DFT-HSE06 predicts that ZnIn3AsSe4 in P1 (P1 order with 39% unlike pairs) has an energy relative to the P1 ordering with 50% unlike pairs of 9.996 meV atom⁻¹.